First-principles data

Crystal & Symmetry & Case & Functional & Remark & Result & experimental value \\
\hline
NbRe2S4Se2 & P3m1 & - & r²SCAN+D3(BJ) & - & volume 20.0 Å³ per atom & - \\
IrMnO$_{4}$ & Cmmm, #65 & - & HSE06 & - & sizes of the largest moments within atomic spheres (Mn) 3.12 μB; sizes of the largest moments within atomic spheres (Ir) 0.67 μB; sizes of the largest moments within atomic spheres (O) 0.18 μB & - \\
BeHgS$_{2}$ & I$\bar{4}$2d, #122 & $\mathrm{S_{i}}$, growth conditions most conducive to defect formation & r²SCAN with HSE06 band edges & - & formation energy with Fermi level at valence band top (charge -2) 7.29 eV & - \\
ZrY$_{2}$N$_{2}$S$_{2}$ & C2/m, #12 & - & r²SCAN+rVV10 & - & energy of formation -2.17 eV per atom & - \\
ordered MoTe$_{0.5}$Se$_{1.5}$ & P$\bar{6}$m2, #187 & - & r²SCAN+rVV10 & - & elastic constant (C11) 171 GPa; elastic constant (C12) 41.8 GPa; elastic constant (C13) 11.5 GPa; elastic constant (C33) 47.2 GPa; elastic constant (C44) 16.0 GPa & - \\
LaSbS$_{2}$Br$_{2}$ & P2$_{1}$/c, #14 & - & r²SCAN+D3 & - & calculated band gap 2.48 eV & - \\
Sc$_{3}$Y$_{6}$C$_{2}$N$_{6}$ & P$\bar{3}$1m, #162 & - & r²SCAN+rVV10 & the magnetic order is undecided & largest atomic moment 0.03 μB; magnetisation 0.05 T; size of the spin polarisation at Fermi level 10 % & - \\
Ti$_{2}$CCl$_{2}$/monolayer MoSe$_{2}$ & - & - & r²SCAN+rVV10 & - & unrelaxed work of separation 0.282 J/m²; spacing 3.373 Å; work function of the contact 4.619 eV; change of vacuum level on adding the sheet 0.117 eV & - \\
RaGeO$_{3}$ & P2$_{1}$2$_{1}$2$_{1}$, #19 & - & r2SCAN & - & mean Bader charge (Ra) 1.69 e; mean Bader charge (Ge) 2.40 e; mean Bader charge (O) -1.36 e & - \\
Ga$_{2}$Pd$_{2}$MgLa & P$\bar{3}$m1, #164 & - & r2SCAN & - & states at the Fermi level per eV per atom of its element (La 5d) 0.78; states at the Fermi level per eV per atom of its element (La 4f) 0.10; states at the Fermi level per eV per atom of its element (Pd 4d) 0.19; states at the Fermi level per eV per atom of its element (Ga 4s) 0.040; states at the Fermi level per eV per atom of its element (Ga 4p) 0.60 & - \\
In$_{3}$Au$_{5}$ & Cmcm, #63 & - & r2SCAN & - & width of hyperbolic range 0.00 eV; mean interband ε2 from 800 to 2500 nm 72 & - \\
ordered In$_{0.8}$Ga$_{0.2}$Pb & P4/m, #83 & - & r2SCAN & - & bulk modulus 43 GPa & - \\
CuAg$_{2}$FrS$_{2}$ & C2/m, #12 & - & r2SCAN & - & volume 31.1 Å³ per atom & - \\
phosgenite (lead chlorocarbonate) & - & - & r2SCAN & - & electronic permittivity 4.33; refractive index 2.08; birefringence 0.015; reflectance below the gap 0.123; electronic polarisability 18.7 Å³ per formula unit; highest polar longitudinal frequency 1571 cm-1 & refractive index = 2.11 (phosgenite, at 589 nm), size of the birefringence = 0.028 (phosgenite, at 589 nm) \\
Al(100) [Fm$\bar{3}$m]/CsICl$_{2}$(12$\bar{3}$2) [R$\bar{3}$m] interface & - & - & r²SCAN+rVV10 & this method failed a lab check: work of separation & work of separation 0.875 J/m² & - \\
Al$_{2}$Cu$_{3}$PdHf$_{2}$ & P3m1, #156 & - & r2SCAN & - & bulk modulus 150 GPa & - \\